Ba<sub>2</sub>CaMoO<sub>6</sub> (space group I4/m)
functional: DFT-r2SCAN
unit cell volume (20 atoms): 295.2 Å³

alpha-La<sub>2</sub>S<sub>3</sub>
functional: DFT-HSE06
unit cell volume: 499.9 Å³
number of formula units Z: 4
volume per atom: 24.99 Å³

C<sub>4</sub>H<sub>2</sub>N<sub>2</sub>O<sub>4</sub> (space group P2<sub>1</sub>/c)
functional: rVV10
unit cell volume (24 atoms): 233.5 Å³

SrZn<sub>2</sub>GaGe (space group Fmm2)
functional: DFT-PBEsol
remark: doubtful: it relaxed to a cell whose proportions differ from the given one's by over 8%
unit cell volume (20 atoms): 390.3 Å³

Hf<sub>2</sub>Ru<sub>6</sub>C (space group Fm-3m)
functional: PET-OMat-S (machine-learned potential)
unit cell volume: 511.5 Å³
number of atoms in the cell: 36

PtNiGeSi (space group Pm)
functional: PET-OMAD-S (machine-learned potential)
unit cell volume: 111.7 Å³
number of atoms in the cell: 8

ω-Zr (space group P6/mmm)
functional: DFT-r2SCAN
unit cell volume: 69.42 Å³
number of atoms in the cell: 3
volume per atom: 23.14 Å³

Zn4Si (space group I4/m)
functional: DFT-r2SCAN
unit cell volume (10 atoms): 145.7 Å³

Zr5Be (space group R32)
functional: DFT-PBE
unit cell volume (hexagonal axes, 18 atoms): 380.4 Å³

Mg<sub>2</sub>CdS<sub>2</sub>Se (space group Cmc2<sub>1</sub>)
functional: DFT-HSE06
unit cell volume: 592.4 Å³
number of formula units Z: 4

CsCoS<sub>2</sub> (space group Immm)
functional: DFT-r2SCAN
unit cell volume (16 atoms): 468.8 Å³
volume per atom: 29.30 Å³

CoGe2 (space group I4/mcm)
functional: HSE12
unit cell volume: 159.6 Å³
number of atoms in the cell: 12
volume per atom: 13.30 Å³

Pb<sub>2</sub>CdH<sub>6</sub> (space group I4/mmm)
functional: SCAN+rVV10
unit cell volume: 224.4 Å³
number of formula units Z: 2
volume per atom: 12.46 Å³

La<sub>2</sub>Ni<sub>4</sub>GaAl<sub>3</sub> (space group P-4m2)
functional: DFT-r2SCAN
unit cell volume: 175.4 Å³
number of formula units Z: 1

MgSiP<sub>2</sub> (space group Pna2<sub>1</sub>)
functional: PET-MAD-S 1.6 (machine-learned potential)
unit cell volume (Z = 4): 337.3 Å³
volume per atom: 21.08 Å³

Nb<sub>2</sub>Mo<sub>3</sub> (space group R-3m)
functional: DFT-HSE06
unit cell volume (hexagonal axes): 244.0 Å³
number of formula units Z: 3

MgLaZnIn (space group F-43m)
functional: DFT-r2SCAN
unit cell volume: 392.1 Å³
number of formula units Z: 4

BaSrCd<sub>2</sub>O<sub>2</sub>S<sub>2</sub> (space group P3m1)
functional: DFT-r2SCAN
unit cell volume (8 atoms): 182.0 Å³

ZnMn<sub>2</sub>S<sub>4</sub> (space group I4<sub>1</sub>/amd)
functional: DFT-HSE06
unit cell volume: 521.1 Å³
number of formula units Z: 4

Hg<sub>4</sub>S<sub>3</sub>Se (space group Pm)
functional: Stillinger-Weber (force field)
unit cell volume: 206.7 Å³
number of atoms in the cell: 8

PbCdO<sub>3</sub> (space group Pm-3m)
functional: r²SCAN+rVV10
unit cell volume: 71.90 Å³
number of formula units Z: 1

BiCdO<sub>2</sub>Cl (space group P2<sub>1</sub>/m)
functional: HSE06+D3
unit cell volume (Z = 2): 182.3 Å³

C<sub>4</sub>Cl<sub>3</sub>CoO<sub>4</sub>Ge (space group R3)
functional: r²SCAN+rVV10
unit cell volume (hexagonal axes): 728.5 Å³
number of atoms in the cell: 39

Al<sub>2</sub>In<sub>2</sub>NPAs<sub>2</sub> (space group Pmm2)
functional: DFT-PBEsol
unit cell volume: 167.0 Å³
number of formula units Z: 1
volume per atom: 20.87 Å³

Be7BP3 (space group R3m)
functional: DFT-r2SCAN
unit cell volume (hexagonal axes, 33 atoms): 368.3 Å³
volume per atom: 11.16 Å³

Ba2ZnSbO6 (space group Fm-3m)
functional: vdW-DF2
unit cell volume (Z = 4): 604.0 Å³

CoPtS<sub>4</sub> (space group P2/m)
functional: r²SCAN+rVV10
unit cell volume (6 atoms): 97.92 Å³
volume per atom: 16.32 Å³

SrCuP (space group P63/mmc)
functional: PET-OMAD-S (machine-learned potential)
unit cell volume (6 atoms): 120.4 Å³
volume per atom: 20.07 Å³

Zn<sub>3</sub>PSb (space group Pmm2)
functional: DFT (LDA)
unit cell volume (5 atoms): 100.4 Å³
volume per atom: 20.07 Å³

InSnSb (space group P6<sub>3</sub>mc)
functional: OFR2
unit cell volume (Z = 2): 173.0 Å³

In<sub>2</sub>ThCl<sub>6</sub> (space group P2<sub>1</sub>/c)
functional: r²SCAN+rVV10
unit cell volume: 571.9 Å³
number of atoms in the cell: 18

Ba<sub>2</sub>SrBr<sub>6</sub> (space group P-3)
functional: r²SCAN+rVV10
unit cell volume (9 atoms): 298.7 Å³